DFT results

Sr2HoMoO6 (space group P2_1/c) | r²SCAN+U | Curie temperature (Tc) without the contribution of 4f moments: 15 K | mean-field ordering temperature excluding 4f moments: 22 K | Weiss temperature neglecting the 4f magnetic moments: 22 K | energy width of the spin-wave spectrum: 29 meV | spin-wave stiffness: 40 meV Å² | exchange stiffness constant Aex: 0.11 pJ/m